First-principles data

When ZnV2O6 (P-1) is calculated with DFT (r2SCAN), the elastic tensor component C11 is 164 GPa, the elastic tensor component C12 is 64.3 GPa, the elastic tensor component C13 is 61.8 GPa, the elastic tensor component C22 is 190 GPa, the elastic tensor component C23 is 70.4 GPa and the elastic tensor component C33 is 181 GPa.

We ran DFT (r2SCAN) on Y4(Te4O10)(SO4)4 (P-1) and found that its elastic tensor component C24 is -1.9 GPa, its elastic tensor component C25 is -3.9 GPa, its elastic tensor component C26 is 13.2 GPa, its elastic tensor component C34 is -7.2 GPa, its elastic tensor component C35 is -3.2 GPa and its elastic tensor component C36 is 8.0 GPa.

When Sc6As5Te (C2/m) is calculated with DFT (r2SCAN), the elastic tensor component C44 is 71.0 GPa, the elastic tensor component C55 is 71.1 GPa, the elastic tensor component C66 is 59.7 GPa, the elastic tensor component C15 is -15.4 GPa, the elastic tensor component C25 is 16.8 GPa and the elastic tensor component C35 is 0.3 GPa.

When Ag5In2Ga2 (C2/m) is calculated with DFT (r2SCAN), the elastic tensor component C46 is -12.6 GPa.

We ran r2SCAN+rVV10 on SbOF3 (P-1) and found that its elastic tensor component C24 is -1.3 GPa, its elastic tensor component C25 is -14.4 GPa, its elastic tensor component C26 is -6.7 GPa, its elastic tensor component C34 is -1.9 GPa, its elastic tensor component C35 is -24.9 GPa and its elastic tensor component C36 is -4.9 GPa.

When C13H21NO2 (P-1) is calculated with r2SCAN+rVV10, the elastic tensor component C24 is 0.9 GPa, the elastic tensor component C25 is 1.1 GPa, the elastic tensor component C26 is -0.5 GPa, the elastic tensor component C34 is 3.9 GPa, the elastic tensor component C35 is 7.2 GPa and the elastic tensor component C36 is 5.2 GPa.

We ran DFT (r2SCAN) on ZrNb4Mo (C2/m) and found that its elastic tensor component C46 is -11.1 GPa.

When Hf2GaC (R-3m) is calculated with DFT (r2SCAN), the elastic tensor component C11 is 316 GPa, the elastic tensor component C12 is 70.9 GPa, the elastic tensor component C13 is 75.4 GPa, the elastic tensor component C33 is 254 GPa, the elastic tensor component C44 is 94.0 GPa and the elastic tensor component C14 is 36.1 GPa.

We ran DFT (r2SCAN) on ScMgRh4Ga2 (P4/mmm) and found that its elastic tensor component C11 is 297 GPa, its elastic tensor component C12 is 113 GPa, its elastic tensor component C13 is 122 GPa, its elastic tensor component C33 is 289 GPa, its elastic tensor component C44 is 91.1 GPa and its elastic tensor component C66 is 86.9 GPa.

When C5H8AgBrN2 (C2/c) is calculated with r2SCAN+rVV10, the elastic tensor component C11 is 19.1 GPa, the elastic tensor component C12 is 12.1 GPa, the elastic tensor component C13 is 8.5 GPa, the elastic tensor component C22 is 15.9 GPa, the elastic tensor component C23 is 11.2 GPa and the elastic tensor component C33 is 19.1 GPa.

When Ta2PtSe2S4 (C2/m) is calculated with r2SCAN+rVV10, the elastic tensor component C44 is 25.1 GPa, the elastic tensor component C55 is 18.8 GPa, the elastic tensor component C66 is 8.4 GPa, the elastic tensor component C15 is 4.1 GPa, the elastic tensor component C25 is 4.7 GPa and the elastic tensor component C35 is 23.9 GPa.

We ran r2SCAN+rVV10 on Bi2Se3 (C2/m) (remark: elastically unstable) and found that its elastic tensor component C11 is 50.0 GPa, its elastic tensor component C12 is 13.0 GPa, its elastic tensor component C13 is 14.7 GPa, its elastic tensor component C22 is 87.1 GPa, its elastic tensor component C23 is 18.3 GPa and its elastic tensor component C33 is 26.7 GPa.